DFT results

DFT-r2SCAN run on Ca2AlGeAs (P2_1/m, monoclinic) finished: distance to the next valence band = 0.16 eV
r²SCAN+rVV10 run on C5H9N3 (P2_12_12_1, orthorhombic) finished: distance to the next valence band = 0.00 eV
r²SCAN+rVV10 run on DyHIBr (R3m, rhombohedral) finished: distance to the next valence band = 0.05 eV
r²SCAN+rVV10 run on AuICl6 (P-1) finished: distance to the next valence band = 0.28 eV
DFT-r2SCAN run on Rb3In3SnO8 (R-3m, rhombohedral) finished: distance to the next valence band = 0.00 eV
DFT-r2SCAN run on AgCuPtF6 (P42nm) finished: distance to the next valence band = 0.00 eV
r²SCAN+rVV10 run on Li2SnSe3·7H2O (P-1, triclinic) finished: distance to the next valence band = 0.06 eV